First-principles data

BaLiMnO$_3$ [Cmcm, orthorhombic] | r2SCAN meta-GGA | site-averaged Mn spin moment (incl. induced contributions): 3.95 Bohr magnetons
AgCl$_4$CuRb$_2$ [Fddd, orthorhombic] | r2SCAN+rVV10 | density of states effective mass for electrons: 0.44 m_0 | effective conduction band density of states (300 K): 7.3e+18 cm^-3 | CB1–CB2 separation: 0.85 eV | hole effective mass: 29 m_0 | m$_{dh}$*: 20 m_0 | effective density of states for holes at room temperature: 2.3e+21 cm^-3
SnGe7Te8 [R3m], (11-20) surface, ending in half a plane of Ge4Te4 over SnGe3Te4, from the bulk band edges | r2SCAN+rVV10 | surface ionisation energy: 4.41 eV
β-In$_2$S$_3$(110) surface, terminated by a half-occupied layer of In over In$_3$S$_6$ | r2SCAN meta-GGA | occupied surface-state energy relative to the VBM: 0.25 eV | isotropic part of the surface stress tensor (positive for tension): 0.1 N/m